DFT (r2SCAN) run on OsTeTh (F-43m, #216) finished: density = 12.02 g/cm³, cohesive energy = 5.88 eV/atom, states at Fermi level = 0.114 per eV per atom
DFT (PBE) run on O3SnTi (Pnma, #62) finished: density = 5.10 g/cm³, energy above competing phases = 112 meV/atom, cohesive energy = 5.80 eV/atom
DFT (r2SCAN) run on K3NaMo2O8 (C2/c) finished: density = 3.22 g/cm³, energy above competing phases = 1 meV/atom, cohesive energy = 4.96 eV/atom
DFT (r2SCAN) run on MoN (R-3m, #166) finished: density = 9.13 g/cm³, cohesive energy = 5.66 eV/atom, states at Fermi level = 0.423 per eV per atom [experiment: MoN (hexagonal): density = 9.18 g/cm³ (theoretical (full) density)]
DFT (r2SCAN) run on 9R-BaGeO3 finished: density = 6.53 g/cm³ [experiment: BaGeO3 (hexagonal): density = 4.73 g/cm³]
r2SCAN+rVV10 run on ClGaHfS4 (Pmmn, #59) finished: density = 4.59 g/cm³, energy above competing phases = 83 meV/atom, cohesive energy = 4.53 eV/atom
DFT (r2SCAN) run on Ge2NiTb (Cmcm, #63) finished: density = 8.56 g/cm³, energy above competing phases = -18 meV/atom, states at Fermi level = 0.39 per eV per atom
r2SCAN+rVV10 run on AcBi2IO4 (P4/mmm, #123) finished: density = 8.69 g/cm³, cohesive energy = 4.80 eV/atom